- LaAsO4 (space group I4_1/amd, No. 141): PBEsol0 theoretical lowest direct band-gap energy E_dir 6.779 eV
- half-Heusler YNiBi (space group F-43m, No. 216), 300 K: r2SCAN meta-GGA median mean free path of heat-carrying phonons 33 nm, median group velocity v_g of the heat carriers 2.2 km s⁻¹, median relaxation time τ of the heat carriers 14 ps
- Fm-3m Ag(100) on P4/nmm Bi2OS2(001): r2SCAN+rVV10 (remark: this method failed a lab check: work of separation) work of separation W_sep 0.863 J/m2
- AlSn4, film with its surfaces parallel to the (001) planes, thickness ~13 Å, In replacing the outermost Sn atoms: HSE06 hybrid DFT electron work function 3.87 eV